First-principles data

## Al2CTe (R3m, no. 160)
PBEsol results
volume of the unit cell (hexagonal axes, Z = 3): 227.6 Å³

## Ti4V2Ga3C3 (C2/c, no. 15)
r2SCAN results
unit cell volume: 618.7 Å³
number of atoms in the cell: 48

## K2PbSiTe4 (C2/m, no. 12)
PBE results
cell volume: 548.7 Å³
number of atoms in the cell: 16

## Ru2ZnSn (P4/mmm, no. 123)
PBEsol results
unit cell volume: 58.71 Å³
number of atoms in the cell: 4

## SiGe (R3m, no. 160)
Tersoff (force field) results
unit cell volume (hexagonal axes): 510.6 Å³
number of formula units Z: 12

## Pb3Hg2S2Te3 (Cm, no. 8)
PBEsol results
volume of the conventional unit cell (Z = 2): 571.2 Å³

## Rb5OBrCl2 (Immm, no. 71)
r2SCAN+rVV10 results
cell volume (Z = 2): 619.7 Å³
volume per atom: 34.43 Å³

## Cu2InGaO4 (P-3m1, no. 164)
RPBE results
conventional cell volume (8 atoms): 106.2 Å³

## MgZn3S2Te2 (Pm, no. 6)
PBEsol results
unit cell volume (8 atoms): 193.8 Å³

## LuFe2ScO6 (P3, no. 143)
r2SCAN results
conventional cell volume (Z = 3): 344.4 Å³

## D022 NbPd3 (I4/mmm, no. 139)
r2SCAN results
unit-cell volume: 122.2 Å³
number of atoms in the cell: 8

## wolframite NiWO4
r2SCAN+U results
cell volume: 128.6 Å³
number of atoms in the cell: 12

## TaCr4Al3 (P4/mmm, no. 123)
PET-OMat-S (machine-learned potential) results
unit-cell volume (8 atoms): 114.2 Å³
volume per atom: 14.28 Å³

## Rb4ClBr3 (Pm-3m)
PET-MAD-S 1.6+D3(BJ) (machine-learned potential) results
conventional cell volume (8 atoms): 314.3 Å³

## Sc6MgCdC2 (Fm-3m, no. 225)
SevenNet-l3i5 (machine-learned potential) results
unit cell volume: 767.2 Å³
number of formula units Z: 4

## Tl2CO3 (C2/m, no. 12)
HSE06 results
cell volume: 500.8 Å³
number of atoms in the cell: 24